DFT results

KLiMgTe$_2$ (space group I$\bar{4}$m2) / HSEsol / theoretical least direct gap: 3.16 eV / density: 3.58 g/cm³ / energy above competing phases: -19 meV/atom
Ba$_4$Nb$_2$O$_9$ (space group Cm) / r²SCAN / theoretical least direct gap: 3.84 eV